DFT results

DFT (r2SCAN) run on Ba2PtSi (space group P21/m) finished: field gradient Vzz (Si) = -2.31 ×10²¹ V/m², field gradient's asymmetry (Si) = 0.08
r²SCAN+SOC run on Pt₂CoGa (space group I4/mmm, tetragonal) finished: spin magnetisation = 0.46 T
DFT (r2SCAN) run on YSc₂NiCu₂Al₃ (space group Amm2, orthorhombic) finished: bulk modulus = 100 GPa
SevenNet-0 (machine-learned potential) run on FeNi6 (space group R-3), (10-11) surface, 12.3 Å film finished: surface energy = 2.1 J/m²
DFT (r2SCAN) run on Ac₂CuIrO₈ (space group P1̄, triclinic) finished: net magnetic moment = 0.0 μB per atom
hybrid DFT (HSE06) run on LiCaAcSe₃ (space group P2₁/m, monoclinic) finished: calculated least direct gap = 2.35 eV, calculated band gap with spin-orbit coupling = 2.24 eV, calculated least direct gap with spin-orbit coupling = 2.24 eV
DFT (r2SCAN) run on CaY3O2N2 (space group I4/mmm) finished: shear modulus = 111 GPa, Young's modulus = 269 GPa
DFT (r2SCAN) run on BaSi₇N₁₀ (space group Pc, monoclinic), Ba 3d level, reference: barium, in space group 229 finished: binding energy from the valence band top = 779.55 eV, binding energy shift = -0.95 eV, initial state part of the shift = -2.81 eV, screening part of the shift = 1.86 eV
DFT (r2SCAN) run on KPdBrF₂ (space group Cmcm, orthorhombic) finished: permittivity at 633 nm (ε1) = -3.3, permittivity at 633 nm (ε2) = 1.9
DFT (r2SCAN) run on BaLaY₃Si₃O₁₃ (space group P2₁, monoclinic) finished: net magnetic moment = 0.0 μB per atom
DFT (r2SCAN) run on VPd₉Ga₂ (space group P4/mmm, tetragonal) finished: plasma frequency = 2.97 eV, rms Fermi velocity = 2.67 ×10⁵ m/s, resistivity times mean free path = 16.4 ×10⁻¹⁶ Ω m², lowest plasma frequency = 2.20 eV, highest plasma frequency = 3.29 eV, resistivity times mean free path along best axis = 13.6 ×10⁻¹⁶ Ω m²
DFT (r2SCAN) run on Ni₅GaP (space group P4/mmm, tetragonal), (100)-plane biaxial strain: +1.6%, cell clamped out of plane finished: mean distance to the nearest neighbour = 2.321 Å, shortest distance from P to its first shell of neighbours = 2.225 Å, longest distance from P to its first shell of neighbours = 2.245 Å
rVV10 run on PtPbSeTe (space group Amm2, orthorhombic) finished: density = 9.698 g/cm³, mean distance to the nearest neighbour = 2.732 Å, lattice constant a = 3.987 Å, lattice constant b = 4.153 Å, lattice constant c = 12.59 Å, mean distance from the Pt site to its 5 nearest neighbours = 2.802 Å
hybrid DFT (HSE06) run on BaH4O2Br2 (space group C2/m) finished: calculated band gap = 6.1 eV
DFT (r2SCAN) run on CaBiRhO₆ (space group P3̄1c, trigonal) finished: largest spin moment within a sphere = 0.87 μB
DFT (PBEsol) run on SrTaSbO₆ (space group P312, trigonal) (remark: doubtful) finished: hole mass (harmonic mean over directions) = 6.023 m_e
HLE17 run on CdHfO₃ (space group R3̄, rhombohedral) (remark: doubtful) finished: hole mass (harmonic mean over directions) = 2.246 m_e
DFT (r2SCAN) run on Ga4TiO8 (space group C2/m) finished: mean electron effective mass = 2.00 electron masses
hybrid DFT (HSE06) run on Nb₂S₅ (space group Pnma, orthorhombic) finished: onset of strong absorption (10 per μm) = 2.122 eV, reflectance at 589 nm = 38.77 %, refractive index at 589 nm = 4.253, extinction coefficient at 589 nm = 0.432, refractive index at 193 nm = 1.694, extinction coefficient at 193 nm = 1.663
PET-MAD-S 1.6 (machine-learned potential) run on K₂LaO₆At(110) (space group Fm3̄m, cubic), film thickness 6.1 Å finished: surface energy = 1.0 J/m²
PBEsol+DMFT run on Fe₂PtPdNi₂ (space group P4/mmm, tetragonal) finished: largest lasting moment of a d shell in the paramagnet = 2.639 μB, largest instantaneous moment of a d shell = 2.834 μB
DFT (r2SCAN) run on HfTi2Pd4Sb4 (space group I-42m) finished: refractive indices for light polarised (across c) = 4.392, refractive indices for light polarised (along c) = 4.383
r²SCAN with HSE06 band edges run on scheelite-type SrMoO₄ (space group I4₁/a, tetragonal), Li at the Sr position finished: transition level above valence band (0/-1) = 1.10 eV, transition level below conduction band (0/-1) = 4.15 eV
DFT (r2SCAN) run on LaAgZn₂ (space group Cmcm, orthorhombic) finished: absorption of a small sphere in water (400 to 700 nm) = 21 μm²/μm³, absorption of a small sphere in water (700 to 1350 nm) = 5.2 μm²/μm³